Calculated properties

compound & space group & method & remark & result \\
\hline
MnCoV$_{2}$O$_{6}$ & R3, rhombohedral & PBE+U & - & volume of the unit cell (hexagonal axes) 321.9 Å³; number of atoms in the cell 30 \\
C4H4FN3O & P21/c & MACE-MPA-0+D3(BJ) (machine-learned potential) & - & cell volume 522.5 Å³; number of atoms in the cell 52 \\
MgHfZn$_{2}$ & P4/mmm, tetragonal & r2SCAN & - & cell volume V 69.48 Å³; number of atoms in the cell 4 \\
Cs$_{4}$ZnHgCl$_{8}$ & Pm, monoclinic & vdW-DF-cx & - & unit-cell volume (14 atoms) 466.5 Å³ \\
LuS & P63/mmc & r2SCAN & - & unit-cell volume 156.5 Å³; number of formula units Z 4; volume per atom 19.56 Å³ \\
PtS-type PtO & - & PBEsol & - & unit cell volume (Z = 2) 50.72 Å³; volume per atom 12.68 Å³ \\
ErPdAsP & P4/nmm & PBEsol & - & volume of the conventional unit cell (8 atoms) 143.2 Å³ \\
Te & Pm$\bar{3}$m, cubic & r2SCAN & - & conventional cell volume (1 atom) 32.19 Å³; volume per atom 32.19 Å³ \\
CuSO$_{4}$·3H$_{2}$O & Cc, monoclinic & r2SCAN+U & - & unit cell volume 527.4 Å³; number of formula units Z 4; volume per atom 8.790 Å³ \\
SrSnF$_{4}$ & P4/nmm, tetragonal & r2SCAN & - & unit cell volume 191.0 Å³; number of formula units Z 2 \\
CsHgSbCl6 & P312 & TPSSh & - & volume of the unit cell 336.2 Å³; number of formula units Z 1 \\
Al$_{4}$As$_{3}$P & Pm$\bar{3}$m, cubic & PET-OMat-S (machine-learned potential) & - & volume of the unit cell 144.4 Å³; number of formula units Z 1 \\
BaSrInSbO$_{6}$ & F$\bar{4}$3m, cubic & SevenNet-0 (machine-learned potential) & - & unit-cell volume (40 atoms) 576.4 Å³ \\
Tl2VI5Br & I4mm & PBEsol & - & unit cell volume (18 atoms) 603.1 Å³; volume per atom 33.51 Å³ \\
LiGe$_{2}$H$_{3}$O$_{5}$ & P1, triclinic & r2SCAN & - & unit cell volume 138.2 Å³; number of atoms in the cell 11 \\
Zr$_{2}$TiVS$_{8}$ & P$\bar{3}$m1, trigonal & LDA & - & cell volume 222.6 Å³; number of atoms in the cell 12 \\
K$_{5}$LiS$_{6}$ & Amm2, orthorhombic & SevenNet-0+D3(BJ) (machine-learned potential) & doubtful: it relaxed to a cell whose proportions differ from the given one's by over 8% & conventional cell volume 646.4 Å³; number of formula units Z 2; volume per atom 26.93 Å³ \\
Zn2Pt3 & R-3m & SevenNet-0 (machine-learned potential) & - & unit-cell volume (hexagonal axes, 15 atoms) 227.1 Å³; volume per atom 15.14 Å³ \\
Ti2CO & P4/mmm & rMS-RPBEl & - & conventional cell volume 40.04 Å³; number of atoms in the cell 4 \\
GaAlAsSb & Pmm2 & PBEsol & - & conventional cell volume 102.9 Å³; number of atoms in the cell 4 \\
In2Ga2P3Bi & R3m & PET-OMAD-S (machine-learned potential) & - & conventional cell volume (hexagonal axes, Z = 3) 609.9 Å³; volume per atom 25.41 Å³ \\
ZrN & P6$_{3}$/mmc, hexagonal & PBE & - & unit cell volume (4 atoms) 48.47 Å³ \\
C9H9FN2O & P-1 & r2SCAN+rVV10 & - & unit-cell volume 397.3 Å³; number of atoms in the cell 44 \\
RbFe$_{2}$Cl$_{8}$ & C2/m, monoclinic & r2SCAN+U+rVV10 & - & volume of the unit cell (22 atoms) 634.9 Å³; volume per atom 28.86 Å³ \\